First-principles data

rhombohedral As1 Cs1 Ni1 O4 (space group R-3, no. 148)
functional: r2SCAN+U
energy separation to the next valence band of the same spin: 0.00 eV